Calculated properties

| Formula | Symmetry | Functional | Remark | Total magnetic moment [μB per formula unit] |
|---|---|---|---|---|
| Ca2Ni3O8 | C2/m | r²SCAN+U+rVV10 | - | 0.00 |
| Mg8PtMo15O56 | P1 | hybrid DFT (HSE06) | the magnetic order is undecided | 0.00 |
| Hf2V3Ge | P63/mmc | DFT (r2SCAN) | - | 1.0 |
| Ga2AlN3 | Cmc2_1 | hybrid DFT (HSE06) | - | 0.00 |
| SrZn3Ga | I-4m2 | DFT (r2SCAN) | - | 0.00 |
| YPSe4 | P-1 | r²SCAN+rVV10 | - | 0.00 |
| PbRu2SnO6 | P4/mmm | HSEsol | doubtful; another spin order may be lower | 4.0 |
| TbRu2B2 | I4/mmm | hybrid DFT (HSE06) | another spin order may be lower | 6.12 |
| CsSrVBr6 | P312 | r²SCAN+U+rVV10 | - | 2.00 |
| FePt2Ni | P4/mmm | DFT-PBE | - | 4.76 |
| AgSi2BP4 | I-4 | HSEsol | - | 0.00 |
| FePd3Cu | Cmcm | PBEsol+SOC | - | 3.97 |
| K3Zn2F7 | I4/mmm | r²SCAN+rVV10 | - | 0.00 |
| RhCo2Pt | I-4m2 | DFT-PBEsol | another spin order may be lower | 4.42 |
| BaMnO3 | P6_3mc | vdW-DF-cx | in its own antiferromagnetic order | 0.00 |
| Sr3MgFe2O6 | P4/mmm | r²SCAN+rVV10 | another spin order may be lower | 7.45 |